DFT results

Task: estimate the GGA-PBE result for TiNb2TaC4 in P2/m.
Answer: cell volume V 87.88 Å³, number of atoms in the cell 8 and volume per atom 10.98 Å³

Task: estimate the r²SCAN result for Ca4InGe3 in Pmm2.
Answer: cell volume (Z = 1) 210.1 Å³

Q: What does r²SCAN give for Y4InGa3Al8 in I4/mmm?
A: The unit-cell volume is 624.2 Å³ and the number of atoms in the cell is 32.

Task: estimate the r²SCAN result for Mg2Rh3 in C2/m.
Answer: volume of the conventional unit cell (50 atoms) 796.5 Å³

Q: What does revTPSS give for C14 CaMg2?
A: The cell volume V (Z = 4) is 336.0 Å³.

Q: What does r²SCAN give for ScMn6Sn6 in P6/mmm?
A: The cell volume is 246.9 Å³ and the number of formula units Z is 1.

Q: What does r²SCAN give for Sn2Ge2Te3Se in Cm?
A: The unit cell volume is 470.0 Å³, the number of formula units Z is 2 and the volume per atom is 29.38 Å³.

Task: estimate the r²SCAN result for TiAg2Al in Fm-3m.
Answer: volume of the unit cell (Z = 4) 262.8 Å³

Task: estimate the GFN1-xTB (tight binding) result for zinc-blende InP in F-43m.
Answer: unit cell volume (Z = 4) 213.3 Å³ and volume per atom 26.66 Å³

Q: What does GGA-PBEsol give for HfSH2 in Pmn2_1?
A: The cell volume (Z = 2) is 84.92 Å³ and the volume per atom is 10.62 Å³.

Q: What does r²SCAN give for La4PdGa3 in Pmm2?
A: The unit-cell volume (Z = 1) is 218.3 Å³.

Task: estimate the r²SCAN result for Mg3RuPt12 in P4/mmm.
Answer: cell volume 242.2 Å³ and number of formula units Z 1

Q: What does r²SCAN give for zinc diphosphide (ZnP2) in Pna2_1?
A: The unit cell volume is 235.9 Å³ and the number of atoms in the cell is 12.

Task: estimate the r²SCAN result for CaCuAs2 in Pnma.
Answer: unit cell volume 318.6 Å³ and number of atoms in the cell 16

Q: What does PET-OMAD-S (machine-learned potential) give for HfTaW2Ge2 in P4mm?
A: The volume of the conventional unit cell is 99.45 Å³ and the number of formula units Z is 1.

Q: What does r2SCAN+D4 give for GeSF2 in Cmc21?
A: The conventional cell volume (16 atoms) is 320.6 Å³.

Task: estimate the TM result for Al2PtPd in P4/mmm.
Answer: conventional cell volume 56.69 Å³ and number of atoms in the cell 4

Task: estimate the GGA-PBE result for LuFe4Ge2 in Pnnm.
Answer: conventional cell volume 202.6 Å³, number of atoms in the cell 14 and volume per atom 14.47 Å³

Q: What does PET-OMat-S (machine-learned potential) give for Ta10CuPd in P-1?
A: The cell volume V (12 atoms) is 211.1 Å³.

Q: What does GGA-PBE give for PbNb2S2 in P-3m1?
A: The conventional cell volume is 107.5 Å³ and the number of formula units Z is 1.

Q: What does PET-OMAD-S (machine-learned potential) give for Li3YSb2 in P-3m1?
A: The unit-cell volume (6 atoms) is 123.3 Å³.

Task: estimate the GGA-PBE result for Li2NiAl3 in P3m1.
Answer: conventional cell volume 83.46 Å³, number of formula units Z 1 and volume per atom 13.91 Å³

Task: estimate the PET-MAD-S 1.6 (machine-learned potential) result for AlTaC2 in R-3m.
Answer: unit-cell volume (hexagonal axes, 12 atoms) 125.2 Å³ and volume per atom 10.43 Å³

Q: What does CHGNet 0.3.0 (machine-learned potential) give for ZrGa2 in P6/mmm (remark: doubtful: it relaxed to a cell whose proportions differ from the given one's by over 8%)?
A: The unit cell volume (3 atoms) is 54.16 Å³ and the volume per atom is 18.05 Å³.